First-principles data

At the r²SCAN+rVV10 level, the (201) face of sodium lanthanum gold arsenide NaLaAu2As2 in Pnnm shows a surface energy γ of 0.9 J m-2.
At the r²SCAN+rVV10 level, the SnGe2O6(100) surface in P42/mnm shows a surface energy γ of 1.4 J m-2.
At the DFT-r2SCAN level, the Cs3BI6(01-12) surface in P3 (remark: perhaps lowered by a distortion) shows a surface energy γ of 0.1 J m-2.
According to DFT-r2SCAN, the RbBF4(001) surface in Pnma (F-terminated, with F and Rb beneath) has a surface energy γ of 0.1 J m-2.